Compound & Space group & Functional & Result \\
\hline
LiNd2O3 & Immm & r²SCAN & volume per atom 13.4 Å^3/atom \\
Cu₂MgSbSe₄ & I-42m, no. 121 & r2SCAN+rVV10 & imaginary part of the interband dielectric function at 0.5 eV 1.8; imaginary part of the interband dielectric function at 0.75 eV 5.1; imaginary part of the interband dielectric function at 1 eV 6.0; imaginary part of the interband dielectric function at 1.25 eV 4.3; imaginary part of the interband dielectric function at 1.5 eV 5.1; imaginary part of the interband dielectric function at 2 eV 5.4 \\